When cubic Na$_{2}$S is calculated with MS2, the second-order elastic constant C$_{33}$ is 57.4 GPa, the second-order elastic constant C$_{44}$ is 20.4 GPa and the second-order elastic constant C$_{66}$ is 20.4 GPa. When it is measured, the C44 is 21.3 GPa (antifluorite).
We ran r2SCAN meta-GGA on Ca$_{2}$IrC in P4/mmm, tetragonal and found that its absorption cross section per unit volume of a small sphere in water from 400 to 700 nm is 22 μm²/μm³ and its absorption cross section per unit volume of a small sphere in water from 700 to 1350 nm is 11 μm²/μm³.
When Y$_{4}$Al$_{2}$O(100) surface in I4/mmm, tetragonal (11.4 Å thick film) is calculated with HSE06 hybrid DFT (remark: doubtful: it includes the strain energy of another functional's geometry), the surface energy is 1.19 J m⁻².
We ran r2SCAN+rVV10 on Cd$_{4}$Te$_{3}$S in P-4m2, tetragonal and found that its magnetic moment is 0.00 μB/atom.